GFN1-xTB (tight binding) predicts that cubic boron monoarsenide (F-43m) has a unit-cell volume (Z = 4) of 104.5 Å³ and a volume per atom of 13.06 Å³.

r²SCAN gives TiVSi2 (Pmmm) a unit-cell volume (Z = 1) of 54.14 Å³.

PBEsol predicts that Ti3Bi (P63/mmc) has a unit-cell volume of 144.2 Å³ and a number of formula units Z of 2.

LDA predicts that BC8 carbon has a unit-cell volume (16 atoms) of 86.70 Å³ and a volume per atom of 5.419 Å³.

PET-OMAD-S (machine-learned potential) predicts that AgAu5In (Cm) has a unit-cell volume of 243.8 Å³, a number of formula units Z of 2 and a volume per atom of 17.41 Å³.

r²SCAN+U+rVV10 gives PbCu2O3 (C2/m) a unit-cell volume of 345.1 Å³, a number of atoms in the cell of 24 and a volume per atom of 14.38 Å³.

MACE-MPA-0 (machine-learned potential) predicts that K3YNb2O8 (P-3m1) has a unit-cell volume of 263.0 Å³ and a number of formula units Z of 1.

PBE+D3 predicts that AuTeI (P21/c) has a unit-cell volume of 379.3 Å³ and a number of atoms in the cell of 12.

PBEsol gives LiAgIn2Te4 (I-4) a unit-cell volume (16 atoms) of 523.0 Å³.

PBEsol predicts that NbRh5 (Cmmm) has a unit-cell volume (12 atoms) of 168.3 Å³.

r²SCAN predicts that Sr2AgSi (P21/m) has a unit-cell volume (8 atoms) of 241.3 Å³.

r²SCAN gives OsNb15N20 (Cm) a unit-cell volume (Z = 2) of 806.4 Å³.

TM gives ditantalum silicide (Ta2Si) (I4/mcm) a unit-cell volume of 190.8 Å³, a number of atoms in the cell of 12 and a volume per atom of 15.90 Å³.

r²SCAN+rVV10 gives Na2CuP (Cmcm) a unit-cell volume (16 atoms) of 305.9 Å³.

HSE06+D3(BJ) predicts that NbMoSe3Te (P3m1) has a unit-cell volume (6 atoms) of 122.8 Å³.

PBEsol predicts that Sr2AgMg (Amm2) has a unit-cell volume of 270.6 Å³ and a number of atoms in the cell of 8.

r²SCAN0 gives KZn7Pd7NbF48 (P1) a unit-cell volume (Z = 1) of 804.5 Å³ and a volume per atom of 12.57 Å³.

PBEsol gives NbRuRhAl (P4mm) a unit-cell volume of 57.38 Å³ and a number of atoms in the cell of 4.

PET-OMAD-S (machine-learned potential) predicts that Ta6SnSi (Pm-3) has a unit-cell volume of 137.8 Å³ and a number of formula units Z of 1.

SevenNet-0 (machine-learned potential) predicts that silver(I) nitrate (AgNO3) (R-3c) has a unit-cell volume (hexagonal axes) of 414.9 Å³, a number of atoms in the cell of 30 and a volume per atom of 13.83 Å³.

PET-MAD-S 1.6 (machine-learned potential) predicts that Nb3MoN2 (P3m1) has a unit-cell volume of 79.64 Å³ and a number of atoms in the cell of 6.

PBEsol predicts that Mg3Y3Rh2Zn (P-62m) has a unit-cell volume of 185.0 Å³ and a number of atoms in the cell of 9.

PBEsol predicts that cubic trisilicon tetranitride has a unit-cell volume (Z = 8) of 464.8 Å³.

r²SCAN predicts that BeZn4S3Se2 (R3m) has a unit-cell volume (hexagonal axes, Z = 3) of 593.6 Å³.

PBEsol predicts that Mg3SSe2 (I-4m2) has a unit-cell volume (Z = 2) of 298.6 Å³.

PBEsol gives YGe3 (Cmcm) a unit-cell volume of 320.2 Å³ and a number of atoms in the cell of 16.

r²SCAN+rVV10 gives Tl4HgTe3 (Ibam) a unit-cell volume of 1036 Å³ and a number of atoms in the cell of 32.

MACE-MPA-0+D3(BJ) (machine-learned potential) predicts that NaIrTe2 (P63/mmc) has a unit-cell volume (Z = 2) of 199.2 Å³ and a volume per atom of 24.90 Å³.

PBEsol predicts that LaRhSi2 (P21/m) has a unit-cell volume (Z = 2) of 149.3 Å³ and a volume per atom of 18.66 Å³.

r²SCAN predicts that Ti2NbCo4Ge4 (Immm) has a unit-cell volume (22 atoms) of 297.5 Å³ and a volume per atom of 13.52 Å³.

rVV10 gives C14H14N4S6 (P-1) a unit-cell volume of 436.3 Å³ and a number of formula units Z of 1.

rVV10 gives ZrMoTe4 (Cm) a unit-cell volume of 342.7 Å³, a number of formula units Z of 2 and a volume per atom of 28.56 Å³.